DFT results

YTiPt6 (space group P4/mmm, tetragonal), sheared by +3.38% between the [110] and [001] axes | PBEsol+DMFT | Sommerfeld coefficient: 8.480 mJ/(mol K²)
Zr2PdCu3In2 (space group P-4m2, tetragonal) | r2SCAN | convex hull distance ΔE_hull: 0.0 meV/atom | cohesive energy: 4.41 eV atom⁻¹ | DOS(EF): 0.24 per eV per atom | Sommerfeld constant without mass enhancement: 4.56 mJ/(mol K²) | theoretical density: 8.81 g cm⁻³
Sc2MgGaC (space group P4/mmm, tetragonal) | r2SCAN | convex hull distance ΔE_hull: 68 meV/atom | cohesive energy: 4.54 eV atom⁻¹ | DOS(EF): 0.53 per eV per atom | Sommerfeld constant without mass enhancement: 6.20 mJ/(mol K²) | theoretical density: 3.75 g cm⁻³
Ti4Ni2O (space group Fd-3m, cubic) | r2SCAN, harmonic, at constant volume | r2SCAN harmonic phonon heat capacity at 298 K: 153.3 J/(mol K)